Computed values

Within r2SCAN meta-GGA, CdRuTeO6 (space group No. 163) is found to have a net magnetic moment μ of 0.00 μB/atom. Co3O4(100) on BaO(100) was studied in r2SCAN+rVV10 with HSE06 band edges, where its barrier height for holes going from the film to the substrate equals -0.91 eV and its barrier height for electrons going from the substrate to the film equals -0.93 eV. Hf3Ga3Al2 (space group No. 47) was studied in r2SCAN meta-GGA, where its ΔHf equals -0.45 eV/atom. Within r2SCAN+U shifted to the HSE06 gap, LiPaMoO4 (space group No. 12) is found to have a RI (long-wavelength limit) of 2.50, an optical permittivity ε_opt of 6.24, a refractive index at 589 nm of 2.74, an optical birefringence (λ → ∞) of 0.476, an optical birefringence at 589 nm of 0.525 and a direct-transition absorption onset at α = 1 × 10⁴ cm⁻¹ of 1.81 eV.